DFT results

RuY₆S₄ [No. 63] by r2SCAN meta-GGA → mean net atomic charge of Y from Bader analysis 1.59 e, mean net atomic charge of Ru from Bader analysis -2.98 e, mean net atomic charge of S from Bader analysis -1.65 e
ZrAg₂Rb₂Se₂S₂ [No. 5] by r2SCAN+rVV10 shifted to the HSE06 gap → b-axis refractive index at 589 nm 2.36, nc(589 nm) 2.40, refractive index along the a axis at 589 nm 2.41